DFT results

Q: What does DFT-r2SCAN give for HoPS in Pnma?
A: The electron density-of-states effective mass is 0.98 m0, the electron effective density of states (Nc) at 300 K is 2.4e+19 cm⁻³, the E$_{CB2}$ − E$_{CB1}$ is 0.00 eV, the m$_h$* is 0.65 m0, the effective hole mass for density of states calculations is 1.7 m0 and the 300 K effective density of valence-band states N$_V$ is 5.4e+19 cm⁻³.

Task: estimate the DFT-r2SCAN result for hexagonal YCuIn in P$\bar{6}$2m.
Answer: EFG V$_{zz}$ (Y) -2.88 ×10²¹ V/m², asymmetry parameter η of the Y EFG tensor 0.55, EFG V$_{zz}$ (In) -6.75 ×10²¹ V/m², asymmetry parameter η of the In EFG tensor 0.06, abs(C$_Q$) for In 126 MHz and highest In NQR frequency 21.0 MHz

Q: What does r2SCAN+rVV10 with HSE06 band edges give for an O monovacancy (VO) in α-Bi$_2$O$_2$(SeO$_3$) (lattice site 4a (0 0 0.25), growth environment most favourable for its incorporation) (remark: further charges may be stable)?
A: The formation energy at the VBM for charge state +2 is -3.00 eV, the formation energy at the VBM for charge state +1 is 0.09 eV and the formation energy at the VBM for charge state 0 is 2.37 eV.

Task: estimate the r2SCAN+U result for monoclinic Mo$_2$O$_2$(PO$_4$)(P$_2$O$_7$) in P2$_1$/c.
Answer: μ$_{0M}$ 0.041 T

Q: What does r2SCAN+rVV10 shifted to the HSE06 gap give for trigonal CsLiNpCl$_6$ in P$\bar{3}$1c?
A: The n$_∞$ is 1.64, the ion-clamped dielectric constant is 2.68, the n(589 nm) is 1.66, the birefringence Δn at long wavelengths is 0.006, the double refraction for 589 nm light is 0.008 and the Abbe no. is 37.

Task: estimate the r2SCAN+U result for RbBe2UCl8 in R-3.
Answer: depth of the opposite-spin VBM below the overall VBM 1.86 eV and CBM offset between the two spin channels 0.72 eV

Task: estimate the SCAN result for tetragonal NbWV$_2$Ge$_2$ in P4mm.
Answer: formation enthalpy -0.3 eV per atom

Task: estimate the DFT-r2SCAN result for tetragonal Ca$_2$Ir$_3$PdSn$_4$ in P$\bar{4}$m2.
Answer: average Bader volume per Ca atom 14.6 Å3, average Bader volume per Ir atom 27.8 Å3, average Bader volume per Pd atom 21.6 Å3 and average Bader volume per Sn atom 20.7 Å3